r2SCAN predicts that CaAg2Zn2 [I4/mmm, tetragonal] has a reflectance (450 nm) of 80 %, a reflectance (550 nm) of 83 %, a reflectance (633 nm) of 83 % and a reflectance (650 nm) of 83 %.
r2SCAN gives Ba3Ag2Au4 [C2/m] a reflectance (450 nm) of 40 %, a reflectance (550 nm) of 50 %, a reflectance (633 nm) of 51 % and a reflectance (650 nm) of 51 %.